Computed values

According to SG4, Ni2PtAuBi6 [Pm] has a cell volume V of 231.9 Å³ and a number of atoms in the cell of 10.

At the PET-OMAD-S (machine-learned potential) level, MgBeHg6S8 [F-43m] shows a cell volume V (Z = 4) of 1485 Å³.

At the r2SCAN level, In2AlBN4 [Amm2] shows a cell volume V (16 atoms) of 184.0 Å³ and a volume per atom of 11.50 Å³.

At the LDA level, Al3B2Sb5 [R3m] shows a cell volume V (hexagonal axes) of 726.9 Å³ and a number of atoms in the cell of 30.